DFT results

At the r²SCAN + SOC level, Ag2 Au1 Cl8 Mn1 in P1̄ shows a m_L(Ag) with the spin axis along [−0.64 1 −0.16] of 0.005 μB.

At the DFT-PBEsol level, In5SiS4 in I4/m shows a volume per atom of 21.4 Å³/atom.

According to r²SCAN+U, Ba2UNbO6 in C2/m has a heat of formation of -3.27 eV/atom.

According to r²SCAN+rVV10 shifted to the HSE06 gap, Tl2HgReCl8 in P-1 has a long-wavelength index of refraction of 1.99, an ε_inf of 3.94, an index of refraction at 589 nm of 2.06, a long-wavelength Δn of 0.106, a birefringence at 589 nm of 0.117 and an Abbe no. of 15.

At the DFT-r2SCAN level, Ag3 F3 O3 W1 in R3 shows an effective mass of electrons in the (001) plane of 0.53 m0 and a m_e* along c of 1.2 m0.

At the r²SCAN+rVV10 level, C1 Se2 Ta2 in P3̄m1 shows an interband ε_2 averaged over 800–2500 nm of 25.

According to r²SCAN+U, Lu2FeTiO6 in P-1 has an energy above the hull (EAH) of 90 meV/atom and a crystallographic density D_x of 7.73 g cm⁻³.

According to r²SCAN+U, Ba4 Mn2 O9 Sr1 in P321 has an average electron effective mass of 22.00 m0.

At the DFT-r2SCAN level, Al7 Cu2 Rh1 in P4/mnc shows a bulk modulus of 125 GPa.

According to r²SCAN+rVV10 with HSE06 band edges, cubic SiGe (110) on top of tetragonal CuAlSe₂ (110) (remark: not checked against measurements) has a valence-band offset (SiGe minus CuAlSe₂) of 1.20 eV.

At the DFT-HSE06 level, H1 La1 O1 in P4/nmm shows a theoretical VBM–CBM gap of 3.41 eV.

According to r²SCAN+U, Tl3UCl6 in P21/c has an avg. Bader vol. (Tl) of 33.1 Å³, an avg. Bader vol. (U) of 21.7 Å³ and an avg. Bader vol. (Cl) of 34.6 Å³.